Simulation summary

a-As₀.₄Se₀.₆, electrons trapped by the film itself, mean over sites by HSE06 hybrid DFT (remark: this method missed its lab check; a learned potential made the glass; only 3 of 6 sites gave a value) -> vertical (Franck–Condon) -1 → 0 transition level above the VBM 0.49 eV, E_C − E_t, vertical transition -1 → 0 1.35 eV
Y₂Rh₂Ag (P4/mbm, No. 127) by r2SCAN meta-GGA -> shear modulus G 30.9 GPa, E 84.4 GPa, Poisson's ratio (μ) 0.37, crystal density 8.04 g/cm³, bulk modulus B 106 GPa, A_U 0.30
BaCo(PO4)2 (R-3) by r2SCAN+U -> E_hull 91 meV per atom, crystal density 4.41 g/cm³
K(O₂)F₂ (C2/m, No. 12) by r2SCAN+rVV10 shifted to the HSE06 gap -> calculated optical absorption onset relative to E_g 0.06 eV, E_onset (direct absorption, α = 10/μm) 2.44 eV, optical absorption coefficient for vertical transitions at a wavelength of 589 nm 0.00 per μm, ideal solar cell efficiency for a 0.5 μm thick absorber with direct absorption only 14.9 %
PaHICl (R3m, No. 160) by r2SCAN+rVV10 -> magnitude of m_s(Pa) with SOC 1.10 μB, total spin mag. moment incl. SO coupling 1.94 μB per formula unit
Ba2PdSb2 (C2/m) by r2SCAN+rVV10 (remark: metallic, and in good metals electrons carry most of the heat) -> K/μ 2.05, longitudinal wave velocity 3.41 km s⁻¹, v_t 1.85 km s⁻¹, average elastic wave velocity v_m 2.07 km s⁻¹, T_D 191 K, κ_ph,min 0.38 W m⁻¹ K⁻¹
ZnSnCl₆ (R3̄, No. 148), -1.5% biaxial strain in the (0001) plane by HSE06 hybrid DFT -> lattice strain perpendicular to the (0001) planes 0.971 %
NbCo₂B (011) (P2₁/c, No. 14), Co termination above B by r2SCAN meta-GGA -> Co surface-atom displacement along the outward normal, referenced to the slab center -0.13 Å
Zr2GaSi (Amm2) by r2SCAN meta-GGA -> calculated energy gap 0.0 eV
CaC₂O₂N₂ (R3c, No. 161), holes by r2SCAN + spin-orbit coupling -> largest ratio of power factor to scattering time at 300 K 22 ×10¹⁰ W/(m K² s), largest ratio of power factor to scattering time at 600 K 20 ×10¹⁰ W/(m K² s), largest ratio of power factor to scattering time at 900 K 19 ×10¹⁰ W/(m K² s)
a-Ge₁₆P₆Se₆₇Si₁₁ by r2SCAN+rVV10 (remark: a learned potential made the glass) -> isochoric specific heat capacity from harmonic phonons at 500 K 0.347 kJ/(kg K), isochoric specific heat capacity from harmonic phonons at 600 K 0.351 kJ/(kg K)
Tm4O4(BO3)Cl (P21/c) by HSE06 hybrid DFT (remark: 4f levels left out) -> calculated energy gap 6.5 eV
TcAlSi (P4/nmm) by HSEsol -> mean atomic volume 13 Å³/atom
Ba₂ZrS₂Te₂ (I4/mmm, No. 139), neutral tellurium self-interstitial (Teᵢ), 35-atom cell, from the pure elements by DFT (PBEsol) -> E_form 1.2 eV
Ag3In(PO4)2 (C2/m) by r2SCAN meta-GGA -> formation energy from the elements -1.7 eV per atom
Fe4NiPt (Pmmm) by r2SCAN + spin-orbit coupling -> Ni orbital magnetic moment (spin quantization axis along a) 0.043 μB, Pt orbital magnetic moment (spin quantization axis along a) 0.098 μB, orbital moment per Ni atom (M ∥ c) 0.048 μB